First-principles data

* cubic CoO in Fm3̄m, No. 225: LAK (remark: not the ground state) unit cell volume (Z = 4) 77.34 Å³, volume per atom 9.668 Å³
* tetragonal WMo₂Re in P4/mmm, No. 123: DFT-r2SCAN unit cell volume (Z = 1) 62.15 Å³, volume per atom 15.54 Å³
* TaWS4 in P-6m2: optB86b-vdW unit cell volume 111.2 Å³, number of atoms in the cell 6, volume per atom 18.54 Å³
* rhombohedral AgAlTe₂ in R3̄m, No. 166: DFT-PBE unit cell volume (hexagonal axes) 300.7 Å³, number of atoms in the cell 12